Computed values

At the r2SCAN+rVV10 level, scandium protactinium chloride (ScPaCl6) (C2/m) shows a mean net atomic charge of Sc from Bader analysis of 1.83 e, a mean net atomic charge of Pa from Bader analysis of 2.36 e and a mean net atomic charge of Cl from Bader analysis of -0.70 e.
At the r2SCAN with HSE06 band edges level, a Zr dopant on a Sc site (Zr_Sc) in barium lanthanum scandium oxide (BaLa2Sc2O7) (P4_2/mnm) (remark: further charges may be stable) shows a number of unpaired electrons in the +1 charge state of 0.00 and a number of unpaired electrons in the 0 charge state of 1.
At the r2SCAN+rVV10 shifted to the HSE06 gap level, Cs2RbPb2Cl7 (I4/mmm) shows a n_o(589 nm) of 1.92 and a refractive index along the c axis at 589 nm of 1.88.
At the DFT-r2SCAN level, Ca2Ni3PtP4 (P-4m2) shows a density of states at the Fermi level of 0.49 per eV per atom.
According to DFT-r2SCAN, the (10-14) face of Ag-Al compound Ag2Al5 (R-3m) has a surface energy σ of 0.8 J/m2.
According to r2SCAN+U, potassium plutonium bromide (KPuBr6) (R-3) has a Pu-projected spin moment magnitude from a calculation with spin-orbit coupling of 3.44 μB.
At the r2SCAN+rVV10 level, Sr3TeSe2 (P-3m1) (for T = 600 K) shows a cutoff frequency for 50% of the phonon heat transport in 100 nm grains of 71 cm^-1 and a cutoff frequency for 90% of the phonon heat transport in 100 nm grains of 118 cm^-1.
According to PBEsol+DMFT at 600 K with J = 1 eV and a fixed double counting, niobium iron boride (NbFeB) (P-62m) (j: 1.0, double counting: fixed, bands: pbesol, kelvin: 600) has a DMFT magnetic-ion character of the band-edge states (lesser of the two edge values, 0 if there is no gap or a broad band defines it) of 0.00 %.